First-principles data

As1 Li2 Rb1 [Fm-3m] | AM05 | cell volume: 343.6 Å³ | number of atoms in the cell: 16
In3 P5 Sc2 [R-3m] | r²SCAN | volume of the unit cell (hexagonal axes, Z = 3): 603.7 Å³ | volume per atom: 20.12 Å³
Ga1 In1 S3 [C2/m] | PET-OMAD-S (machine-learned potential) | unit cell volume: 428.9 Å³ | number of atoms in the cell: 20
beta-MgMoO4 [C2/m] | HSE06 | unit cell volume: 645.6 Å³ | number of atoms in the cell: 48 | volume per atom: 13.45 Å³